DFT results

Task: estimate the r²SCAN result for tetragonal BaIn2MgRu [P4/mmm, tetragonal].
Answer: Ba 5d partial density of states at the Fermi level per eV per Ba atom 0.82, Ru 4d partial density of states at the Fermi level per eV per Ru atom 0.53, In 5s partial density of states at the Fermi level per eV per In atom 0.012 and In 5p partial density of states at the Fermi level per eV per In atom 0.28

Q: What does r²SCAN give for orthorhombic AlCa5Mg2 [Pbam, orthorhombic]?
A: The Ca 3d partial density of states at the Fermi level per eV per Ca atom is 0.65 and the Al 3p partial density of states at the Fermi level per eV per Al atom is 0.67.

Task: estimate the r²SCAN result for tetragonal AuGa6Sr [P4/mmm, tetragonal].
Answer: Sr 4d partial density of states at the Fermi level per eV per Sr atom 0.27, Au 5d partial density of states at the Fermi level per eV per Au atom 0.069, Ga 4s partial density of states at the Fermi level per eV per Ga atom 0.066 and Ga 4p partial density of states at the Fermi level per eV per Ga atom 0.25

Task: estimate the r²SCAN result for Pd2RuO6 [P42/mnm].
Answer: Pd 4d partial density of states at the Fermi level per eV per Pd atom 0.49, Ru 4d partial density of states at the Fermi level per eV per Ru atom 0.99 and O 2p partial density of states at the Fermi level per eV per O atom 0.27